First-principles data

Cs2SN2 (R-3m) / AM05 / second-order elastic constant C13: 9.32 GPa / second-order elastic constant C33: 33.52 GPa / second-order elastic constant C44: 9.87 GPa / isotropic Poisson ratio (VRH): 0.261 / aggregate compressional wave velocity VP: 2.806 km/s / transverse acoustic velocity vT in polycrystalline form: 1.596 km/s
Hf4VN4 (I4/m) / r²SCAN / magnetic moment per atom: 0.14 μ_B/atom